Calculated properties

crystal & symmetry & theory & remark & result \\
\hline
tetragonal FeCo$_4$Ni$_8$ & I4/m & DFT (r2SCAN) & - & volume of the unit cell (Z = 2) 277.7 Å³ \\
triclinic Hf$_3$ZrO$_8$ & P1 & MACE-MPA-0+D3(BJ) (machine-learned potential) & - & volume of the unit cell 134.5 Å³; number of formula units Z 1 \\
tetragonal YFeIn$_5$ & P4/mmm & PET-OMat-S (machine-learned potential) & not the ground state & volume of the unit cell (7 atoms) 161.6 Å³ \\
tetragonal MgFeO$_2$ & I4$_1$/amd & OFR2 & - & volume of the unit cell 150.9 Å³; number of atoms in the cell 16 \\
tetragonal LiMn$_5$Ge$_2$ & I$\bar{4}$2d & DFT (r2SCAN) & - & volume of the unit cell (32 atoms) 443.8 Å³ \\
triclinic LiCdInTe$_2$Se & P1 & DFT (r2SCAN) & - & volume of the unit cell (Z = 1) 188.9 Å³ \\
hexagonal NaBeSb & P6$_3$/mmc & DFT (r2SCAN) & - & volume of the unit cell 138.7 Å³; number of formula units Z 2 \\
orthorhombic Ca$_3$Hg & Cmcm & MACE-MPA-0 (machine-learned potential) & - & volume of the unit cell 557.9 Å³; number of formula units Z 4 \\
rhombohedral NiB$_{12}$ & R$\bar{3}$m & DFT (r2SCAN) & - & volume of the unit cell (hexagonal axes) 278.5 Å³; number of formula units Z 3 \\
B2 nickel beryllide & - & DFT-PBE & - & volume of the unit cell 17.83 Å³; number of formula units Z 1 \\
ZrTiCo4 & F-43m & PET-OMat-S (machine-learned potential) & - & volume of the unit cell 311.6 Å³; number of atoms in the cell 24 \\
Cd5SnS2Se4 & P3m1 & DFT-PBEsol & - & volume of the unit cell (12 atoms) 339.0 Å³; volume per atom 28.25 Å³ \\
tetragonal Th$_2$Ir$_2$Pb & P4/mbm & DFT (r2SCAN) & - & volume of the unit cell (10 atoms) 236.1 Å³; volume per atom 23.61 Å³ \\
tetragonal BaSrZr$_2$O$_6$ & I$\bar{4}$2m & rigid-ion Morse (force field) & - & volume of the unit cell 290.4 Å³; number of formula units Z 2 \\
rhombohedral Ti$_3$Cr$_2$Si$_2$C$_7$ & R3m & SevenNet-l3i5 (machine-learned potential) & - & volume of the unit cell (hexagonal axes, Z = 3) 486.3 Å³ \\
tetragonal ordered In$_{0.6}$Al$_{0.4}$Sb & I$\bar{4}$m2 & DFT-PBEsol & - & volume of the unit cell (20 atoms) 646.5 Å³; volume per atom 32.32 Å³ \\